Calculations on monoclinic C4H6BCrF5N2 in C2/c with r2SCAN+rVV10 yield a magnetic transition temperature (MFA) of 17 K, a Weiss temperature of -17 K, a magnon bandwidth of 2.3 meV and a maximum magnon propagation speed of 1.2 km/s. With HSE, we obtain for a (11-20) slab of rhombohedral LiMgH3 in R-3 (5.0-Å-thick slab) a surface EA of 1.73 eV. With r²SCAN, we obtain for tetragonal CaY5Ag4 in P4/mmm a reflectance at 450 nm of 37 %, a reflectance at 550 nm of 47 %, a reflectance at 633 nm of 58 % and a reflectance at 650 nm of 61 %. With HSE, we obtain for CaSiO3-walstromite a calculated band gap Eg of 6.59 eV. With r²SCAN, we obtain for CaIn2TiO6 in R3 (at 600 K) a frequency ω at which the normalized cumulative κL reaches 50% of 62 cm-1 and a frequency ω at which the normalized cumulative κL reaches 90% of 144 cm-1. With r²SCAN, we obtain for orthorhombic KAg2ZnF5 in Immm an electron occupation of the 3p subshell per potassium atom of 6.0, a DOS-weighted average of E − E_VBM over occupied K 3p states of -11.80 eV, an electron occupation of the 4d subshell per silver atom of 10, a DOS-weighted average of E − E_VBM over occupied Ag 4d states of -0.91 eV, an electron occupation of the 3d subshell per zinc atom of 9.9 and a DOS-weighted average of E − E_VBM over occupied Zn 3d states of -4.00 eV. Calculations on monoclinic Ba2Ru3O8 in C2/m with r²SCAN yield an electric field gradient (EFG) Vzz at barium nuclei of -14.1 ×10²¹ V/m², an electric field gradient asymmetry η at the barium nucleus of 0.62, a magnitude of the Ba quadrupole coupling constant of 80.3 MHz and a highest-frequency Ba NQR line of 42.6 MHz. With r²SCAN, we obtain for triclinic RbPt(SO4)2 in P-1 (300 K) a phonon frequency at 50% of cumulative κ_lat (grain size 100 nm) of 51 cm-1 and a phonon frequency at 90% of cumulative κ_lat (grain size 100 nm) of 398 cm-1.